Formula, Space group, Method, Remark, Result
WC (tungsten monocarbide), "P6_3mc, #186", DFT (PBE), -, unit cell volume 97.39 Å³; number of atoms in the cell 8
Al2Cu, "Pmmm, #47", DFT (PBEsol), -, cell volume V (Z = 2) 85.76 Å³
AgAl3, "C2/m, #12", DFT (PBEsol), -, unit-cell volume 260.1 Å³; number of formula units Z 4
Y4P3S, "Pm-3m, #221", DFT (LDA), -, volume of the conventional unit cell 168.1 Å³; number of atoms in the cell 8
Ni2ZrGa, P63/mmc, DFT (r2SCAN), -, volume of the unit cell 115.0 Å³; number of atoms in the cell 8
Na2HOBr, "P2_1/m, #11", DFT (r2SCAN), -, conventional cell volume (Z = 2) 165.9 Å³; volume per atom 16.59 Å³
MnPtCu2, "P4/mmm, #123", DFT (PBEsol), -, unit cell volume 51.68 Å³; number of formula units Z 1
hexagonal lanthanum oxysulphide, -, r2SCAN+D4, -, conventional cell volume (Z = 1) 98.22 Å³
ordered In0.375Ga0.625As, "Cm, #8", DFT (r2SCAN), -, unit cell volume 794.5 Å³; number of atoms in the cell 32
titanium aluminium carbide 312 MAX phase, -, vdW-DF-cx, -, cell volume (Z = 2) 150.1 Å³; volume per atom 12.51 Å³
Co7Pd, "Imm2, #44", DFT (r2SCAN), -, volume of the conventional unit cell (16 atoms) 180.7 Å³
AlB2-type vanadium diboride, -, DFT (PBEsol), -, cell volume 22.99 Å³; number of formula units Z 1
KNaTaNbS6, P1, DFT (r2SCAN), -, unit cell volume 233.2 Å³; number of formula units Z 1; volume per atom 23.32 Å³
MnP2, P6/mmm, PET-OMat-S (machine-learned potential), not the ground state; doubtful: it relaxed to a cell whose proportions differ from the given one's by over 8%, unit cell volume 41.48 Å³; number of atoms in the cell 3; volume per atom 13.83 Å³
Hf2ZrSiO8, "I-4m2, #119", SevenNet-0 (machine-learned potential), -, unit-cell volume (24 atoms) 295.1 Å³
Al2Si2S3O3, "P1, #1", hybrid DFT (HSE06), -, unit cell volume (10 atoms) 143.5 Å³